{"formula": "tetragonal Fe2SnGe", "sg": "P4/mmm", "xc": "r²SCAN", "cell volume [Å³]": 53.30, "number of formula units Z": 1}